Computed values

r2SCAN meta-GGA gives SrIr6SiAs3 (space group No. 187) a negative ratio of transverse to axial strain of 0.37, a mass per unit volume of 14.3 g/cm^3 and a B of 220 GPa.